At the r2SCAN+rVV10 level, tetragonal IrIn20Sb19 [I-4] shows a mass density of 5.83 g cm⁻³, an energy above the convex hull of competing phases of 73 meV/atom and a cohesive energy (E_coh) of 2.98 eV atom⁻¹. At the r2SCAN+rVV10 level, trigonal SrAs2O6 [P-31m] shows a shear elastic modulus of 67 GPa and a Young's modulus of 172 GPa. According to r2SCAN+rVV10, KAg5Te3 [P42/mnm] has a heat of formation of -0.31 eV atom⁻¹. At the DFT-HSE06 level, tetragonal KNbO3 (uniaxial strain ∥ [001]: -4.5%, transverse dimensions constant) (remark: doubtful: two programs disagree under PBEsol) shows a softest optical mode frequency at q = 0 (negative if unstable) of -213.9 1/cm. At the r2SCAN+rVV10 level, Fe2VSe4 [C2/m] shows a net magnetization of 0.00 μB per atom. At the r2SCAN+rVV10 level, tetragonal Ba2Ag4Bi3Sb [P-4m2] shows a calculated E_gap of 0.00 eV. At the r2SCAN+D3(BJ) level, triclinic C4H8N10O8 [P-1] (ε_biax = -0.8% in the (010) plane) (remark: doubtful) shows an effective mass of electrons of 4.40 m_e. According to DFT-r2SCAN, orthorhombic Rb5KAu6 [Immm] has a Vzz(K) of 0.21 ×10²¹ V/m², a η of the EFG at K of 0.34, an abs(CQ) for K of 0.300 MHz and a highest ν_NQR(K) of 0.153 MHz. At the DFT-r2SCAN level, the (001) surface plane of tetragonal Ca5Zn2In [I4/mcm] (outermost layer CaZn2, subsurface 2 Ca) shows a work function Φ of 3.06 eV. According to DFT-r2SCAN, Zr6CoNi [I4/mmm] has an absorptive part of the interband relative permittivity at 0.5 eV of 105, an absorptive part of the interband relative permittivity at 0.75 eV of 76, an absorptive part of the interband relative permittivity at 1 eV of 51, an absorptive part of the interband relative permittivity at 1.25 eV of 38, an absorptive part of the interband relative permittivity at 1.5 eV of 32 and an absorptive part of the interband relative permittivity at 2 eV of 22. According to WC, Na2Li2BaP2 [R-3m] has a softest optical mode frequency at q = 0 (negative if unstable) of 84.75 1/cm. According to DFT-r2SCAN, hexagonal TaPtGa [P63/mmc] has a volume-specific absorption cross-section σ_abs/V of a small sphere in H₂O (400–700 nm) of 13 μm²/μm³ and a volume-specific absorption cross-section σ_abs/V of a small sphere in H₂O (700–1350 nm) of 4.3 μm²/μm³. According to r2SCAN+rVV10 shifted to the HSE06 gap, tetragonal NH4OCN [P4/nmm] has a photon energy at which the direct absorption coefficient reaches 1 μm⁻¹ of 6.99 eV, a calculated E_onset − Eg of 0.73 eV, a photon energy at which the direct absorption coefficient reaches 10 μm⁻¹ of 7.91 eV, a direct-transition absorption coefficient α(589 nm) of 0.00 per μm and a maximum theoretical PV efficiency for a 0.5-micrometer-thick absorber (direct absorption only) of 0.0 %. According to DFT-r2SCAN, the Mössbauer signal from 119Sn nuclei in monoclinic Ba3Sn4Ge2 [C2/m] has an average isomer shift relative to CaSnO3 or SnO2 of 2.14 mm/s. According to r2SCAN+U, the (100) surface plane of orthorhombic V2SiO4 [Pnma] (outermost layer V, subsurface 2 O) has a site-projected magnetic moment of the outermost V atoms of 1.98 Bohr magnetons. At the DFT-r2SCAN level, tetragonal SrRhPtGa2 [P4/nmm] shows an average Bader volume of Sr of 17.7 Å^3, an average Bader volume of Rh of 21.3 Å^3, an average Bader volume of Pt of 27.5 Å^3 and an average Bader volume of Ga of 15.1 Å^3.